DFT results

Formula & Symmetry & Functional & Result \\
\hline
NaAlPb2O6 & R3 & MACE-MPA-0 (machine-learned potential) & volume of the unit cell (hexagonal axes) 384.4 Å³; number of formula units Z 3 \\
V12GeAs3 & Fm-3 & PBEsol & volume of the unit cell (Z = 4) 827.8 Å³; volume per atom 12.94 Å³ \\
Co6Ga4Sn3Ge & C2 & PET-OMat-S (machine-learned potential) & volume of the unit cell 417.8 Å³; number of atoms in the cell 28; volume per atom 14.92 Å³ \\
SrMgGe & F-43m & vdW-DF-cx & volume of the unit cell (Z = 4) 344.6 Å³ \\
Mo3Ni2 & C2/m & EAM (force field) & volume of the unit cell 143.1 Å³; number of formula units Z 2 \\
TmScTeS2 & C2/m & r2SCAN & volume of the unit cell 539.2 Å³; number of formula units Z 4 \\
CaBi2O4 & C2/m & r2SCAN+rVV10 & volume of the unit cell (14 atoms) 236.6 Å³ \\
ZrAu2 & I4/mmm & PBE & volume of the unit cell (6 atoms) 114.5 Å³; volume per atom 19.08 Å³ \\
LiNaBi2Ti4O12 & Amm2 & r2SCAN & volume of the unit cell 501.0 Å³; number of atoms in the cell 40 \\
NiO & Fm-3m & r2SCAN & volume of the unit cell (Z = 4) 72.16 Å³ \\
Ca3HgF8 & Pm-3m & PBEsol & volume of the unit cell (Z = 1) 162.5 Å³ \\
NiAs-type SnCu & - & SevenNet-0 (machine-learned potential) & volume of the unit cell (4 atoms) 77.47 Å³; volume per atom 19.37 Å³ \\
Ba2Bi2O2S3 & C2/m & r2SCAN+rVV10 & volume of the unit cell 439.4 Å³; number of formula units Z 2 \\
MgRh7 & Fm-3m & r2SCAN & volume of the unit cell 443.5 Å³; number of atoms in the cell 32 \\
zeolite SSZ-24 (SiO2) & P6/mcc & r2SCAN & volume of the unit cell (72 atoms) 1412 Å³ \\
Ti2VPd12 & I4/m & r2SCAN & volume of the unit cell 446.7 Å³; number of formula units Z 2; volume per atom 14.89 Å³ \\
K3TlI4 & I4/mmm & r2SCAN+rVV10 & volume of the unit cell (Z = 2) 683.8 Å³ \\
Ba2ZnN2 & I4/mmm & PBEsol & volume of the unit cell (10 atoms) 219.1 Å³ \\
Hg3PtSn8 & Pm-3m & r2SCAN+SOC & volume of the unit cell 326.7 Å³; number of atoms in the cell 12; volume per atom 27.22 Å³ \\
Hf2Ni2Al & P4/mbm & MACE-MPA-0 (machine-learned potential) & volume of the unit cell 161.6 Å³; number of formula units Z 2 \\
Zr2Cu2Sn & Cmmm & r2SCAN & volume of the unit cell 179.6 Å³; number of formula units Z 2 \\
YScPt2 & P4/mmm & PBEsol & volume of the unit cell 75.66 Å³; number of formula units Z 1 \\
Tl3(SO4)F & Fm-3m & r2SCAN+rVV10 & volume of the unit cell 1343 Å³; number of atoms in the cell 72 \\
cubic CaHfF6 & - & r2SCAN & volume of the unit cell 615.4 Å³; number of formula units Z 4 \\